Computed values

crystal  symmetry  theory  remark  result
rhombohedral ZnPt  R-3m  MACE-MPA-0 (machine-learned potential)  -  conventional cell volume (hexagonal axes) 89.84 Å³; number of atoms in the cell 6
cubic cobaltosic oxide  -  PET-OMat-S (machine-learned potential)  -  cell volume 539.0 Å³; number of atoms in the cell 56
Nb5CrN6  C2/m  DFT-PBEsol  not the ground state  cell volume V 244.9 Å³; number of formula units Z 2
orthorhombic VRuHfN3  Imm2  TM  doubtful: a missing or small moment may come from starting with too little spin, or none  volume of the conventional unit cell (Z = 2) 127.5 Å³
Co2IO6  P42nm  DFT-r2SCAN  -  unit cell volume 181.6 Å³; number of atoms in the cell 18
orthorhombic trinickel boride (Ni3B)  Pnma  DFT-r2SCAN  -  volume of the conventional unit cell (16 atoms) 146.4 Å³
hexagonal WTaS4  P-6m2  PBE+D3(BJ)  -  unit cell volume 108.6 Å³; number of formula units Z 1
tetragonal Sn3Na13Te2  I4/mmm  DFT-r2SCAN  -  cell volume (36 atoms) 1051 Å³; volume per atom 29.20 Å³